DFT results

TiTa$_{2}$Sn intermetallic (Cmcm, #63) was studied in r2SCAN, where its electric field gradient (EFG) V$_{zz}$ at titanium nuclei equals -2.91 ×10²¹ V/m², its asymmetry parameter η of the Ti EFG tensor equals 0.61, its magnitude of C$_{Q}$(Ti) equals 17.4 MHz, its highest-frequency Ti NQR line equals 3.57 MHz, its electric field gradient (EFG) V$_{zz}$ at tin nuclei equals 8.24 ×10²¹ V/m² and its asymmetry parameter η of the Sn EFG tensor equals 0.59.
strontium chromium germanide (SrCr$_{6}$Ge$_{6}$) (Amm2, #38) was studied in r2SCAN, where its electric field gradient (EFG) V$_{zz}$ at strontium nuclei equals -0.47 ×10²¹ V/m², its asymmetry parameter η of the Sr EFG tensor equals 0.10, its magnitude of C$_{Q}$(Sr) equals 3.46 MHz and its highest-frequency Sr NQR line equals 0.577 MHz.
Within r²SCAN+rVV10, C$_{4}$H$_{4}$N$_{4}$Cl$_{2}$ (P2$_{1}$/c, #14) is found to have an electric field gradient (EFG) V$_{zz}$ at chlorine nuclei of 34.2 ×10²¹ V/m², an asymmetry parameter η of the Cl EFG tensor of 0.14, a magnitude of C$_{Q}$(Cl) of 67.6 MHz and a highest-frequency Cl NQR line of 33.9 MHz.
Within r²SCAN+U+rVV10, francium iron bromide (FrFe$_{2}$Br$_{8}$) (C2/m, #12) is found to have an electric field gradient (EFG) V$_{zz}$ at francium nuclei of 10.8 ×10²¹ V/m², an asymmetry parameter η of the Fr EFG tensor of 0.14, an electric field gradient (EFG) V$_{zz}$ at iron nuclei of 4.48 ×10²¹ V/m² and an asymmetry parameter η of the Fe EFG tensor of 0.37.
lanthanum palladium indium oxide (La$_{2}$PdInO$_{6}$) (P2$_{1}$/c, #14) was studied in r2SCAN, where its electric field gradient (EFG) V$_{zz}$ at lanthanum nuclei equals -10.9 ×10²¹ V/m², its asymmetry parameter η of the La EFG tensor equals 0.20, its magnitude of C$_{Q}$(La) equals 54.5 MHz, its highest-frequency La NQR line equals 11.6 MHz, its electric field gradient (EFG) V$_{zz}$ at indium nuclei equals -10.8 ×10²¹ V/m² and its asymmetry parameter η of the In EFG tensor equals 0.68.
Hf2Cu (C2/m) was studied in r2SCAN, where its electric field gradient (EFG) V$_{zz}$ at copper nuclei equals 6.12 ×10²¹ V/m², its asymmetry parameter η of the Cu EFG tensor equals 0.51, its magnitude of C$_{Q}$(Cu) equals 32.6 MHz and its highest-frequency Cu NQR line equals 17.0 MHz.
Rb$_{2}$BaCdBi$_{2}$ intermetallic (Pmc2$_{1}$, #26) was studied in r²SCAN+rVV10, where its electric field gradient (EFG) V$_{zz}$ at barium nuclei equals 4.37 ×10²¹ V/m², its asymmetry parameter η of the Ba EFG tensor equals 0.16, its magnitude of C$_{Q}$(Ba) equals 24.9 MHz, its highest-frequency Ba NQR line equals 12.5 MHz, its electric field gradient (EFG) V$_{zz}$ at cadmium nuclei equals -3.88 ×10²¹ V/m² and its asymmetry parameter η of the Cd EFG tensor equals 0.78.
Zr3Ni2Ru (P4/mmm) was studied in r2SCAN, where its electric field gradient (EFG) V$_{zz}$ at nickel nuclei equals -0.49 ×10²¹ V/m², its asymmetry parameter η of the Ni EFG tensor equals 0.00, its magnitude of C$_{Q}$(Ni) equals 1.90 MHz, its highest-frequency Ni NQR line equals 0.951 MHz, its electric field gradient (EFG) V$_{zz}$ at ruthenium nuclei equals 0.41 ×10²¹ V/m² and its asymmetry parameter η of the Ru EFG tensor equals 0.00.
Within r2SCAN, Sc$_{2}$Fe$_{3}$Pt intermetallic (P6$_{3}$/mmc, #194) is found to have an electric field gradient (EFG) V$_{zz}$ at scandium nuclei of -0.45 ×10²¹ V/m², an asymmetry parameter η of the Sc EFG tensor of 0.00, a magnitude of C$_{Q}$(Sc) of 2.42 MHz, a highest-frequency Sc NQR line of 0.518 MHz, an electric field gradient (EFG) V$_{zz}$ at iron nuclei of -5.06 ×10²¹ V/m² and an asymmetry parameter η of the Fe EFG tensor of 0.29.
Within r2SCAN, CrFe$_{5}$ intermetallic (Cmmm, #65) is found to have an electric field gradient (EFG) V$_{zz}$ at chromium nuclei of 1.28 ×10²¹ V/m², an asymmetry parameter η of the Cr EFG tensor of 0.61, a magnitude of C$_{Q}$(Cr) of 4.63 MHz and a highest-frequency Cr NQR line of 2.45 MHz.
Within r2SCAN, barium nickel phosphide (BaNi$_{10}$P$_{6}$) (Cmce, #64) is found to have an electric field gradient (EFG) V$_{zz}$ at barium nuclei of 5.02 ×10²¹ V/m², an asymmetry parameter η of the Ba EFG tensor of 0.81, a magnitude of C$_{Q}$(Ba) of 28.6 MHz and a highest-frequency Ba NQR line of 15.8 MHz.
Sc2MnGa5 (I4/mmm) was studied in r2SCAN, where its electric field gradient (EFG) V$_{zz}$ at scandium nuclei equals 0.55 ×10²¹ V/m², its asymmetry parameter η of the Sc EFG tensor equals 0.59, its magnitude of C$_{Q}$(Sc) equals 2.93 MHz, its highest-frequency Sc NQR line equals 0.605 MHz, its electric field gradient (EFG) V$_{zz}$ at manganese nuclei equals 1.42 ×10²¹ V/m² and its asymmetry parameter η of the Mn EFG tensor equals 0.10.